Calculated properties

cubic Hf4Ta4Ti7Mn (#215), cell parameters taken from Hf4Ta4MnRu7 | HSE | calculated electronic band gap 0.00 eV